Simulation summary

the study of adsorption in BEEF-vdW (on RPBE's structures) predicts that Chevrel-phase Mo3S4(10-11) surface (slab: large) has a standard deviation of the hydrogen adsorption energy over the BEEF-vdW ensemble of 0.11 eV.